Crystal & Symmetry & System & Theory & Remark & Result \\
\hline
Al5Sb3Te3 & Pmm2, No. 25 & - & r²SCAN & - & mean atomic volume 31.1 Å³/atom \\
La2CuZn4Ga3 & P-4m2 & - & r²SCAN & - & avg. Im ε_inter for λ from 800 to 2500 nm 33 \\
SiTe2 & Ibam, No. 72 & - & r2SCAN+rVV10 & - & max. phonon frequency 424 cm^-1; ⟨ωph⟩ 169 cm^-1; θD (from mean phonon frequency) 325 K; largest gap in the vibrational density of states (VDOS) 127 cm^-1; ZPVE 31.5 meV atom⁻¹; constant-volume specific heat capacity at 298 K 0.243 J/(g K) \\
CaTaSbO6 & P-31c & - & r²SCAN & - & formation enthalpy -2.62 eV/atom \\
film of iridium monosilicide on silicon(111), with interfacial Mg & - & - & r²SCAN & - & specific interfacial energy 0.56 J m-2 \\
Ca2Sr2SbAsO & I4mm, No. 107 & - & r2SCAN+rVV10 & - & Sb 5s orbital occupancy per atom 1.7; VBM-referenced center of mass of the occupied Sb 5s partial DOS -8.18 eV; Sb 5p orbital occupancy per atom 5.0; VBM-referenced center of mass of the occupied Sb 5p partial DOS -1.24 eV; As 4s orbital occupancy per atom 1.8; VBM-referenced center of mass of the occupied As 4s partial DOS -9.34 eV \\
HfPm2Rb2Se6 & C2/m, No. 12 & - & r2SCAN+rVV10 shifted to the HSE06 gap & 4f levels left out & calculated E_onset − Eg 0.69 eV; optical absorption edge at 10 μm⁻¹ (direct transitions only) 3.20 eV; direct optical absorption coefficient α at λ = 589 nm 0.00 per μm; limiting efficiency of a 0.5-micrometre-thick solar cell based on the direct absorption spectrum 3.2 % \\
PdSiSe3 & C2/m, No. 12 & at 600 K & r2SCAN+rVV10 & - & lattice thermal conductivity 3.9 W m-1 K-1; lattice contribution to thermal conductivity in the isotopically pure limit 4.0 W m-1 K-1; phonon thermal conductivity for a grain size of 100 nm 3.1 W m-1 K-1; phonon thermal diffusivity Dph 2.3 mm²/s; heat capacity at constant volume (Cv) 1.69 MJ/(m³ K); heat-capacity-weighted anharmonic linewidth-to-frequency ratio in percent 1.9 \\
Zn3Ru2La & P6/mmm, No. 191 & - & SOGGA & - & mean atomic volume 16.5 Å³/atom \\
In5CaS8 & F-43m, No. 216 & - & r2SCAN+rVV10 & - & L* value 50; CIELAB a* -2; b* coordinate in CIELAB colour space -8; CIELAB chroma C* 8 \\
BiCo5Zr12 & Immm, No. 71 & - & r²SCAN & - & site-projected magnetic moment of Bi -0.04 Bohr magnetons \\
P4/mmm iron palladium (001) grown on Fm-3m titanium carbide (100) & - & - & r2SCAN+rVV10 & - & work of separation W_sep 3.51 J m-2; smallest cross-interface atomic separation 2.00 Å; ΔΦ (FePd relative to TiC) -0.173 eV \\